Q: What does r²SCAN give for LaNi2 [P6/mmm]?
A: The interband ε2 averaged over 800–2500 nm is 35.

Q: What does r²SCAN give for SbAs₃ [Pmm2]?
A: The interband ε2 averaged over 800–2500 nm is 46.

Task: estimate the r²SCAN result for BaSr₂Al₆ [P6/mmm].
Answer: interband ε2 averaged over 800–2500 nm 21

Task: estimate the r²SCAN result for Ca₃MgAg₄ [P4/mmm].
Answer: interband ε2 averaged over 800–2500 nm 28